cristobalite-type boron arsenate / r2SCAN / mean linear expansion coefficient α at 1000 K: 8.3 10⁻⁶/K / mean linear expansion coefficient α at 1300 K: 8.5 10⁻⁶/K
Ac<sub>6</sub>PuO<sub>12</sub> [R-3] / r2SCAN+U / energy above hull (E<sub>hull</sub>): 0.0 meV atom⁻¹ / D<sub>calc</sub>: 8.62 g cm⁻³
Al<sub>2</sub>PAs(11-20) surface [P-6m2], 10.9 Å thin film / PBEsol+D3(BJ) (remark: doubtful) / DOS within ~0.2 eV of E<sub>F</sub>: 0.280 states/eV per atom
C9H20Br4ClN [I-4] / HSE06 / calculated minimum direct band gap: 4.37 eV / calculated band gap including spin-orbit coupling: 3.98 eV
YPdPtSi<sub>2</sub> [P4/nmm] / r2SCAN / real relative permittivity (n² − k²) at 633 nm: -3.7 / imaginary relative permittivity (2nk) at 633 nm: 10
trigonal Sb<sub>2</sub>Te(0001) grown on cubic HfRu(110) / r2SCAN+rVV10 / ideal work of separation (W<sub>sep</sub>): 2.01 J/m² / shortest film–substrate distance: 2.56 angstrom / Φ(Sb<sub>2</sub>Te) − Φ(HfRu): 0.01 eV
Mo2V2S5Se3 [Pm] / r2SCAN+D3(BJ) / lattice parameter a: 5.585 angstrom / lattice parameter b: 3.218 angstrom / cell parameter along the c axis: 12.26 angstrom
Zr2PtBe2 [P4/mbm] / r2SCAN / absorption cross section per particle volume (C<sub>abs</sub>/V) for a small sphere immersed in water, 400 to 700 nm: 16 μm²/μm³ / absorption cross section per particle volume (C<sub>abs</sub>/V) for a small sphere immersed in water, 700 to 1350 nm: 5.4 μm²/μm³
La<sub>2</sub>Co<sub>2</sub>Al<sub>2</sub>C [C2/m] / r2SCAN / density of states at the Fermi energy: 0.44 per eV per atom
HfTaFe<sub>4</sub>(110) surface [F-43m], terminated by half a plane of Fe over HfTaFe<sub>2</sub> / r2SCAN / outward displacement of the outermost Fe atoms relative to the slab centre: -0.10 angstrom
Ca<sub>2</sub>AlMoO<sub>6</sub> [P2<sub>1</sub>/c] / r2SCAN+U and HSE06 / highest polar LO phonon frequency: 809 cm⁻¹
Pd<sub>12</sub>Au<sub>6</sub>Sb [R-3] / r2SCAN / average Bader charge of Pd: -0.01 e / average Bader charge of Au: -0.11 e / average Bader charge of Sb: 0.74 e
CeAs2O6F2 [P-3m1] / HSE06 / calculated minimum direct band gap: 3.60 eV / calculated band gap including spin-orbit coupling: 3.47 eV
Mg<sub>6</sub>ZnMnO<sub>8</sub> [P4/mmm], at T = 600 K / r2SCAN+U / lattice thermal conductivity (k<sub>L</sub>): 9.7 W/m-K / isotopically pure κ<sub>ph</sub>: 9.8 W/m-K / κ<sub>ph</sub> with boundary scattering for 100 nm grains: 5.7 W/m-K / lattice thermal diffusivity (D<sub>lat</sub>): 2.4 mm²/s / constant-volume volumetric heat capacity ρc_v: 4.02 MJ/(m³ K) / heat-capacity-weighted anharmonic linewidth-to-frequency ratio in percent: 3.7
Ag<sub>3</sub>PdNi [P2/m], under 8 GPa / HSE12 (remark: doubtful: the cell isn't fully relaxed) / DOS within ~0.2 eV of E<sub>F</sub>: 0.215 states/eV per atom / spin polarization near E<sub>F</sub>: 0.03 % / maximum local spin moment: 1.019 μ_B
CuAuSb2 [Amm2] / r2SCAN / real relative permittivity (n² − k²) at 633 nm: -4.7 / imaginary relative permittivity (2nk) at 633 nm: 16